First-principles data

Q: What does DFT-PBEsol give for Ca2AlO4 in No. 139?
A: The minimum optical phonon frequency ω_min at the Γ point (imaginary modes negative) is 148.0 cm⁻¹, the phonon contribution to the basal-plane electrical resistivity at 300 K is 80.68 micro-ohm cm, the c-axis ρe-ph at 300 K is 80.37 micro-ohm cm, the electron-phonon coupling parameter is 0.354 and the electronic mean free path at T = 300 K is 2.875 nm.

Q: What does DFT-PBEsol give for Zr5NbSi4 in P4/m?
A: The density of states within about 0.2 eV of the Fermi energy is 0.631 states/eV per atom.

Q: What does DFT-r2SCAN give for Pr5Co2B6 in No. 166?
A: The lightness (L*) is 80, the a* (CIELAB colour) is 0.00, the colour coordinate b* is -1 and the C* (CIELAB color) is 1.

Q: What does DFT-r2SCAN give for Sc3Hf2Sb3 in No. 193?
A: The elastic modulus c11 is 169 GPa, the elastic modulus c12 is 81.6 GPa, the elastic modulus c13 is 39.5 GPa, the elastic modulus c33 is 206 GPa and the elastic modulus c44 is 44.7 GPa.

Task: estimate the r2SCAN+U result for V4O5F7 in No. 1.
Answer: average electron effective mass 6.20 m₀

Task: estimate the DFT-r2SCAN result for Ba2MgZn3 in Cmcm.
Answer: EFG tensor eigenvalue Vzz for Ba -3.93 ×10²¹ V/m², barium electric field gradient (EFG) asymmetry parameter 0.57, magnitude of e²qQ/h at the Ba site 22.4 MHz, highest NQR transition frequency for Ba 11.8 MHz, EFG tensor eigenvalue Vzz for Mg 1.67 ×10²¹ V/m² and magnesium electric field gradient (EFG) asymmetry parameter 0.14

Task: estimate the r2SCAN shifted to the HSE06 gap result for KLiBiF6 in No. 163.
Answer: static index of refraction (electronic only) 1.53, optical dielectric constant 2.34, optical constant n at 589 nm 1.56 and Δn (long-wavelength limit) 0.035

Task: estimate the r2SCAN with HSE06 band edges result for Sr-site Li (LiSr) in CaFe2O4-type SrSc2O4 (in the growth that favours it most).
Answer: defect formation energy at mid-gap 0.08 eV